Simulation summary

| crystal | symmetry | system | functional | result |
|---|---|---|---|---|
| Cu2InF6 | Pnnm | - | r2SCAN+U | hull distance 95 meV atom⁻¹; density 4.83 g cm⁻³ |
| Pt₃Au₃NiSn | #38 | - | r²SCAN | density 17.27 g cm⁻³; mean nearest-neighbor separation 2.760 Å; unit-cell edge length a 3.909 Å; unit-cell edge length b 8.076 Å; lattice constant c 8.243 Å; average nearest-neighbor distance at the 12-coordinate Au site 2.855 Å |
| Cu₃N | #221 | Liᵢ | r2SCAN with HSE06 band edges | ε(+/0) − E_v 0.85 eV; E_c − ε(+/0) 0.02 eV |
| Ca₃Cu₃Ag | #12 | - | r²SCAN | Cu 3d orbital occupancy per atom 9.9; centroid of the occupied Cu 3d PDOS (E_F = 0) -2.93 eV; Ag 4d orbital occupancy per atom 9.9; centroid of the occupied Ag 4d PDOS (E_F = 0) -5.31 eV |
| DyGaO₃ | #62 | - | r²SCAN | electron density-of-states effective mass 0.45 m0; effective density of states at the conduction band edge at 300 K 7.5e+18 cm^-3; energy difference between the first and second conduction bands 1.85 eV |
| Ba₂YF₇ | #14 | - | r²SCAN | ΔH_f -4.3 eV atom⁻¹ |
| LaRhBi₂ | #129 | - | r2SCAN+rVV10 | ε′(633 nm) -2.4; imaginary part of the dielectric function at 633 nm 12 |
| AgHg₂AlSe₄ | #121 | - | r2SCAN+rVV10 | K_0 56 GPa |